DFT results

Calculations on La2PtZnIn [P21/m] with r2SCAN meta-GGA yield a quadrupole coupling size (In) of 54.2 MHz and a highest NQR line (In) of 8.98 MHz.

With r2SCAN+rVV10, we obtain for triclinic C15H11F2NO [P-1, no. 2] a quadrupole coupling size (N) of 4.23 MHz and a highest NQR line (N) of 3.45 MHz.

Calculations on rhombohedral H2SZr [R3m, no. 160] with r2SCAN meta-GGA yield a quadrupole coupling size (S) of 4.21 MHz and a highest NQR line (S) of 2.10 MHz.

With r2SCAN meta-GGA, we obtain for Zr4Pd7Ga6 [Im-3m] a quadrupole coupling size (Ga) of 9.12 MHz and a highest NQR line (Ga) of 4.56 MHz.